rhombohedral TiNbC in R3m by DFT (PBEsol) -> ρ × λ (directional average) 9.961 10⁻¹⁶ Ω m², basal-plane resistivity scaling figure of merit (ρ0λ) 11.21 10⁻¹⁶ Ω m², ρλ figure of merit for c-axis transport 8.142 10⁻¹⁶ Ω m², ν_VRH 0.417
tetragonal TaAlRu2 in P4/mmm by DFT (PBEsol) -> ρ × λ (directional average) 24.96 10⁻¹⁶ Ω m², basal-plane resistivity scaling figure of merit (ρ0λ) 20.10 10⁻¹⁶ Ω m², ρλ figure of merit for c-axis transport 48.33 10⁻¹⁶ Ω m², ν_VRH 0.277, vL (polycrystal) 5.952 km/s, transverse elastic wave velocity in the polycrystal 3.303 km/s
tetragonal MoCo2Al in P4/mmm by r2SCAN meta-GGA -> ρ × λ (directional average) 12.46 10⁻¹⁶ Ω m², basal-plane resistivity scaling figure of merit (ρ0λ) 11.75 10⁻¹⁶ Ω m², ρλ figure of merit for c-axis transport 14.18 10⁻¹⁶ Ω m², ν_VRH 0.238, vL (polycrystal) 7.238 km/s, transverse elastic wave velocity in the polycrystal 4.242 km/s
Mo2AsP in P-6m2 by DFT (PBEsol) -> ρ × λ (directional average) 11.19 10⁻¹⁶ Ω m², basal-plane resistivity scaling figure of merit (ρ0λ) 12.78 10⁻¹⁶ Ω m², ρλ figure of merit for c-axis transport 8.949 10⁻¹⁶ Ω m², ν_VRH 0.254, vL (polycrystal) 6.880 km/s, transverse elastic wave velocity in the polycrystal 3.953 km/s
tetragonal TiTaRu2 in P4/mmm by DFT (PBEsol) -> ρ × λ (directional average) 9.671 10⁻¹⁶ Ω m², basal-plane resistivity scaling figure of merit (ρ0λ) 10.79 10⁻¹⁶ Ω m², ρλ figure of merit for c-axis transport 8.013 10⁻¹⁶ Ω m², ν_VRH 0.351, vL (polycrystal) 5.462 km/s, transverse elastic wave velocity in the polycrystal 2.618 km/s
tetragonal WCu2Pt in P4/mmm by r2SCAN meta-GGA -> ρ × λ (directional average) 6.942 10⁻¹⁶ Ω m², basal-plane resistivity scaling figure of merit (ρ0λ) 5.438 10⁻¹⁶ Ω m², ρλ figure of merit for c-axis transport 15.55 10⁻¹⁶ Ω m², ν_VRH 0.423, vL (polycrystal) 4.170 km/s, transverse elastic wave velocity in the polycrystal 1.523 km/s
WMoC in P3m1 by r2SCAN meta-GGA -> ρ × λ (directional average) 7.867 10⁻¹⁶ Ω m², basal-plane resistivity scaling figure of merit (ρ0λ) 8.951 10⁻¹⁶ Ω m², ρλ figure of merit for c-axis transport 6.332 10⁻¹⁶ Ω m², ν_VRH 0.278, vL (polycrystal) 6.367 km/s, transverse elastic wave velocity in the polycrystal 3.530 km/s
AlTiC2 in R-3m by DFT (PBEsol) -> ρ × λ (directional average) 8.465 10⁻¹⁶ Ω m², basal-plane resistivity scaling figure of merit (ρ0λ) 7.239 10⁻¹⁶ Ω m², ρλ figure of merit for c-axis transport 12.80 10⁻¹⁶ Ω m², ν_VRH 0.309, vL (polycrystal) 9.273 km/s, transverse elastic wave velocity in the polycrystal 4.876 km/s